[DFT (r2SCAN)] Al1 Fe4 V3 in Pmmm, No. 47: ħω_p = 3.63 eV, rms electron group velocity at E_F = 2.54 ×10⁵ m/s, product of resistivity and mean free path = 11.1 ×10⁻¹⁶ Ω m², lowest Drude plasma frequency = 2.98 eV, maximum plasma energy ħω_p = 4.27 eV, best-axis ρλ = 8.70 ×10⁻¹⁶ Ω m²
[PBEsol+DMFT] B1 Mo1 in P2_1/m, No. 11: largest persistent d-electron local moment in the paramagnet = 0.071 μ_B, maximum equal-time d-shell moment = 1.718 μ_B, quasiparticle mass enhancement 1/Z = 1.088
[DFT (r2SCAN)] Nb14 Pt1 Ru1 in Cmmm, No. 65: mean net atomic charge of Nb from Bader analysis = 0.22 e, mean net atomic charge of Ru from Bader analysis = -1.28 e, mean net atomic charge of Pt from Bader analysis = -1.77 e
[G0W0+BSE] Al1 O3 Si1 in P-31m, No. 162, +0.5% (0001) biaxial strain: exciton binding energy (lowest direct state) = 1.077 eV, lowest bright exciton energy = 7.146 eV, BSE refractive index at 589 nm = 1.733
[r2SCAN+rVV10 with HSE06 band edges] ZnS(110) (F-43m)/CuAlS2(110) (I-42d) junction: valence band offset E_v(film) − E_v(substrate) = -0.645 eV, conduction band offset E_c(film) − E_c(substrate) = -0.377 eV
[r2SCAN+rVV10 with HSE06 band edges] Bi2 La4 S9 in Pnma, No. 62, F substitutional on S, Wyck. 4c, x/a = 0.5, y/b = 0.25, z/c = 0.61: photoluminescence linewidth at 300 K for recombination of a valence-band hole with the defect in charge state -1 = 0.39 eV
[DFT (r2SCAN)] Hf1 Sc3 Zr4 in Pmm2, No. 25: mean net atomic charge of Sc from Bader analysis = 0.93 e, mean net atomic charge of Hf from Bader analysis = -1.40 e, mean net atomic charge of Zr from Bader analysis = -0.35 e
[DFT (r2SCAN)] Br1 Cl2 Li3 in Imm2, No. 44: highest Γ-point phonon frequency of the simulation cell = 381.3 cm^-1
[DFT (r2SCAN)] Al2 O6 Sr3 in I4/mmm, No. 139: root-mean-square displacement of Sr along one axis at 0 K = 0.037 Å, root-mean-square displacement of Al along one axis at 0 K = 0.042 Å, root-mean-square displacement of O along one axis at 0 K = 0.056 Å
[r2SCAN+rVV10] SrCuCrTe3 in P21/m: electron density-of-states effective mass = 3.7 m₀, conduction band effective density of states N_c at 300 K = 1.8e+20 per cm³, spacing of the two lowest conduction bands in the spin channel of the CBM = 0.00 eV, effective mass of a hole (m*_h) = 0.53 m₀, hole DOS effective mass = 1.2 m₀, hole effective density of states (Nv) at 300 K = 3.2e+19 per cm³
[r2SCAN+rVV10 with HSE06 band edges] SnS on BiOBr: conduction band offset E_c(top layer) − E_c(bottom layer) = 1.865 eV
[DFT (r2SCAN)] ScCmSe3 in Cmcm, No. 63: cell volume per atom = 24.3 Å³ per atom
[DFT (r2SCAN)] O12 Re2 Y5 in C2/m, No. 12: convex hull distance ΔE_hull = 0.0 meV atom⁻¹, E_coh per atom = 6.86 eV/atom, mass density = 6.74 g/cm^3, formation enthalpy with spin-orbit coupling = -3.176 eV/atom
[r2SCAN+U] Fe2 Li3 Na1 O24 P6 Ti2 in R3, No. 146: cell volume per atom = 11.8 Å³ per atom
[mBEEF] P2Te5 in C2/m (remark: doubtful: it includes the strain energy of another functional's geometry): formation energy = 0.18 eV/atom
[r2SCAN+U] SrCuO2 in Cmcm: minimum optical phonon frequency at q = 0 = 80 cm^-1
[DFT (r2SCAN)] baddeleyite-type HfO2, In substitutional on Hf neighboring a La substitutional on Hf (remark: the host may rearrange around In_Hf–La_Hf(+2); the host may rearrange around In_Hf–La_Hf(+1); a lower state of In_Hf–La_Hf(+1) may be missing): (2+/+) thermodynamic transition level above the valence band edge = -0.25 eV
[DFT (r2SCAN)] Ca1 Eu1 Rh2 Sn4 in Amm2, No. 38: density of electronic states at ε_F = 0.47 per eV per atom
[DFT (r2SCAN)] Ba3 O4 P2 Se4 in P-1, No. 2: shear modulus μ = 14.6 GPa, Young's modulus = 38.5 GPa, transverse contraction ratio = 0.32, mass density = 4.72 g/cm^3, bulk modulus = 34.8 GPa, universal anisotropic index = 1.3
[hybrid DFT (HSE06)] Pt2 Si3 in P6_3/mmc, No. 194, +3% biaxial strain in (10-10), no Poisson relaxation: calculated VBM–CBM gap = 0.00 eV
[r2SCAN+rVV10] Ag2 Cl6 Hg1 Rb2 in R-3m, No. 166: convex hull distance ΔE_hull = 105 meV atom⁻¹, E_coh per atom = 2.74 eV/atom, mass density = 4.01 g/cm^3, formation enthalpy with spin-orbit coupling = -1.225 eV/atom
[r2SCAN + SOC] rhombohedral BiI3: undoped conductivity σ along lattice vector a divided by scattering time τ at 900 K = 0.0013 ×10¹⁸ per Ω m s, σ_cc/τ at zero doping and T = 900 K = 0.00049 ×10¹⁸ per Ω m s
[a learned potential] amorphous Se-Ge (23 at.% Ge, balance Se): ρ = 3.911 g/cm^3, number density n = 30.387 atoms/nm³, ⟨CN⟩ = 2.462
[a fit to the RPA's screening (on r2SCAN's bands)] CdSnO3 in Pnma: screening wave vector = 1.44 Å⁻¹